Formula, Symmetry, Functional, Remark, Result, experiment
hexagonal magnesium boron nitride, -, DFT-r2SCAN, -, theoretical lowest direct bandgap 1.83 eV, -
Gd(NO3)(OH)2, P21, rev-vdW-DF2, -, theoretical lowest direct bandgap 3.33 eV, -
triclinic Na2Os4O19Se4, P-1, DFT-r2SCAN, -, theoretical lowest direct bandgap 0.57 eV; theoretical Eg^SOC 0.23 eV, -
rhombohedral YLa3O6, R-3, DFT-HSE06, -, theoretical lowest direct bandgap 5.38 eV; theoretical Eg^SOC 5.37 eV, -
Pb5O8, C2/m, DFT-HSE06, -, theoretical lowest direct bandgap 2.38 eV; theoretical Eg^SOC 2.10 eV; volumetric mass density 8.69 g/cm3; energy above the convex hull of competing phases 21 meV/atom, Pb5O8 (phase not stated): density 9.514 g/cm³ (tetragonal)
hexagonal Ru2DyBa3O9, P63/mmc, DFT-HSE06, 4f levels left out, theoretical lowest direct bandgap 1.72 eV, -
TlSrScCl6, P-31c, DFT-HSE06, -, theoretical lowest direct bandgap 4.62 eV; theoretical Eg^SOC 4.41 eV; theoretical min. direct gap (incl. SOC) 4.49 eV, -
Ba2HoTaO6, Fm-3m, DFT-HSE06, 4f levels left out, theoretical lowest direct bandgap 4.98 eV; theoretical Eg^SOC 4.87 eV; theoretical min. direct gap (incl. SOC) 4.87 eV, -
rhombohedral Al2Mg2C2S, R-3m, DFT-HSE06, -, theoretical lowest direct bandgap 3.61 eV, -
CdI2-type magnesium iodide, -, revPBE, it relaxed far from the starting structure, theoretical lowest direct bandgap 3.89 eV, -
monoclinic Ag3PO4 (silver phosphate), C2/c, GW (G0W0@r2SCAN), -, theoretical lowest direct bandgap 2.66 eV; renormalisation factor Z at the valence-band maximum 0.75; Z factor at the conduction band edge 0.79; theoretical Eg^SOC 2.06 eV; theoretical min. direct gap (incl. SOC) 2.64 eV, -
Tl2SrZnF6, C2/m, DFT-HSE06, -, theoretical lowest direct bandgap 5.28 eV; theoretical Eg^SOC 5.08 eV; theoretical min. direct gap (incl. SOC) 5.08 eV, -